{"formula": "K3CuS2", "sg": "R-3c", "xc": "r²SCAN+rVV10", "mean on-site interatomic force constant (IFC) for K [N/m]": 33, "mean on-site interatomic force constant (IFC) for Cu [N/m]": 132, "mean on-site interatomic force constant (IFC) for S [N/m]": 98}
{"formula": "LiLaO2", "sg": "P2_1/c", "xc": "r2SCAN meta-GGA", "mean on-site interatomic force constant (IFC) for Li [N/m]": 75, "mean on-site interatomic force constant (IFC) for La [N/m]": 207, "mean on-site interatomic force constant (IFC) for O [N/m]": 116}
{"formula": "Ca(BF4)3", "sg": "P6_3/m", "xc": "r2SCAN meta-GGA", "mean on-site interatomic force constant (IFC) for Ca [N/m]": 81, "mean on-site interatomic force constant (IFC) for B [N/m]": 427, "mean on-site interatomic force constant (IFC) for F [N/m]": 203}
{"formula": "β-trimagnesium diarsenide", "sg": "P-3m1", "xc": "r2SCAN meta-GGA", "mean on-site interatomic force constant (IFC) for Mg [N/m]": 75, "mean on-site interatomic force constant (IFC) for As [N/m]": 112}
{"formula": "half-Heusler ScRhTe", "xc": "r2SCAN meta-GGA", "mean on-site interatomic force constant (IFC) for Sc [N/m]": 129, "mean on-site interatomic force constant (IFC) for Rh [N/m]": 131, "mean on-site interatomic force constant (IFC) for Te [N/m]": 161}
{"formula": "alpha-PbO2-type magnesium difluoride", "xc": "r2SCAN meta-GGA", "mean on-site interatomic force constant (IFC) for Mg [N/m]": 198, "mean on-site interatomic force constant (IFC) for F [N/m]": 129}
{"formula": "Mg2VN3", "sg": "Cmc21", "xc": "r2SCAN meta-GGA", "mean on-site interatomic force constant (IFC) for Mg [N/m]": 160, "mean on-site interatomic force constant (IFC) for V [N/m]": 587, "mean on-site interatomic force constant (IFC) for N [N/m]": 276}
{"formula": "CuIn2SeS3", "sg": "P1", "xc": "r2SCAN meta-GGA", "mean on-site interatomic force constant (IFC) for Cu [N/m]": 86, "mean on-site interatomic force constant (IFC) for In [N/m]": 139, "mean on-site interatomic force constant (IFC) for Se [N/m]": 108, "mean on-site interatomic force constant (IFC) for S [N/m]": 119}
{"formula": "Hg2NpO4", "sg": "P-1", "xc": "r²SCAN+rVV10", "mean on-site interatomic force constant (IFC) for Hg [N/m]": 132, "mean on-site interatomic force constant (IFC) for Np [N/m]": 601, "mean on-site interatomic force constant (IFC) for O [N/m]": 148}
{"formula": "D8m pentatungsten trisilicide", "xc": "r2SCAN meta-GGA", "mean on-site interatomic force constant (IFC) for W [N/m]": 249, "mean on-site interatomic force constant (IFC) for Si [N/m]": 224}
{"formula": "Ca2Al2SiO7 (dicalcium aluminosilicate)", "sg": "P2_1", "xc": "r2SCAN meta-GGA", "mean on-site interatomic force constant (IFC) for Ca [N/m]": 108, "mean on-site interatomic force constant (IFC) for Al [N/m]": 484, "mean on-site interatomic force constant (IFC) for Si [N/m]": 768, "mean on-site interatomic force constant (IFC) for O [N/m]": 296}
{"formula": "U2(C2O4)F6·2H2O", "sg": "C2/c", "xc": "r²SCAN+U", "mean on-site interatomic force constant (IFC) for U [N/m]": 338, "mean on-site interatomic force constant (IFC) for H [N/m]": 272, "mean on-site interatomic force constant (IFC) for C [N/m]": 881, "mean on-site interatomic force constant (IFC) for O [N/m]": 483, "mean on-site interatomic force constant (IFC) for F [N/m]": 93}
{"formula": "MgGeAs2", "sg": "I-42d", "xc": "r2SCAN meta-GGA", "mean on-site interatomic force constant (IFC) for Mg [N/m]": 94, "mean on-site interatomic force constant (IFC) for Ge [N/m]": 182, "mean on-site interatomic force constant (IFC) for As [N/m]": 151}
{"formula": "Ba2PtZrO6", "sg": "Fm-3m", "xc": "r2SCAN meta-GGA", "mean on-site interatomic force constant (IFC) for Ba [N/m]": 110, "mean on-site interatomic force constant (IFC) for Pt [N/m]": 633, "mean on-site interatomic force constant (IFC) for Zr [N/m]": 347, "mean on-site interatomic force constant (IFC) for O [N/m]": 191}
{"formula": "Cs2PtO2", "sg": "I4/mmm", "xc": "r²SCAN+rVV10", "mean on-site interatomic force constant (IFC) for Cs [N/m]": 36, "mean on-site interatomic force constant (IFC) for Pt [N/m]": 351, "mean on-site interatomic force constant (IFC) for O [N/m]": 188}
{"formula": "MnGeO", "sg": "Imm2", "xc": "r2SCAN meta-GGA", "mean on-site interatomic force constant (IFC) for Mn [N/m]": 129, "mean on-site interatomic force constant (IFC) for Ge [N/m]": 76, "mean on-site interatomic force constant (IFC) for O [N/m]": 110}
{"formula": "Ca2MoO4", "sg": "Pbca", "xc": "r²SCAN+U", "mean on-site interatomic force constant (IFC) for Ca [N/m]": 135, "mean on-site interatomic force constant (IFC) for Mo [N/m]": 432, "mean on-site interatomic force constant (IFC) for O [N/m]": 176}
{"formula": "(H3O)Nd(SO4)2", "sg": "P2_1/c", "xc": "r²SCAN+rVV10", "mean on-site interatomic force constant (IFC) for Nd [N/m]": 227, "mean on-site interatomic force constant (IFC) for H [N/m]": 240, "mean on-site interatomic force constant (IFC) for S [N/m]": 1239, "mean on-site interatomic force constant (IFC) for O [N/m]": 412}
{"formula": "KAuSe2", "sg": "P4/mbm", "xc": "r²SCAN+rVV10", "mean on-site interatomic force constant (IFC) for K [N/m]": 28, "mean on-site interatomic force constant (IFC) for Au [N/m]": 210, "mean on-site interatomic force constant (IFC) for Se [N/m]": 117}
{"formula": "Ba3CaSb2O9", "sg": "C2/c", "xc": "r2SCAN meta-GGA", "mean on-site interatomic force constant (IFC) for Ba [N/m]": 81, "mean on-site interatomic force constant (IFC) for Ca [N/m]": 180, "mean on-site interatomic force constant (IFC) for Sb [N/m]": 615, "mean on-site interatomic force constant (IFC) for O [N/m]": 184}
{"formula": "MgSnF4", "sg": "P-1", "xc": "r2SCAN meta-GGA", "mean on-site interatomic force constant (IFC) for Mg [N/m]": 184, "mean on-site interatomic force constant (IFC) for Sn [N/m]": 139, "mean on-site interatomic force constant (IFC) for F [N/m]": 98}
{"formula": "αII-oxovanadium(V) phosphate", "xc": "r²SCAN+rVV10", "mean on-site interatomic force constant (IFC) for V [N/m]": 652, "mean on-site interatomic force constant (IFC) for P [N/m]": 942, "mean on-site interatomic force constant (IFC) for O [N/m]": 353}
{"formula": "Rb2Th2S5", "sg": "Cmce", "xc": "r²SCAN+rVV10", "mean on-site interatomic force constant (IFC) for Rb [N/m]": 37, "mean on-site interatomic force constant (IFC) for Th [N/m]": 163, "mean on-site interatomic force constant (IFC) for S [N/m]": 95}
{"formula": "La2Ti4O11", "sg": "C2/c", "xc": "r2SCAN meta-GGA", "mean on-site interatomic force constant (IFC) for La [N/m]": 178, "mean on-site interatomic force constant (IFC) for Ti [N/m]": 384, "mean on-site interatomic force constant (IFC) for O [N/m]": 203}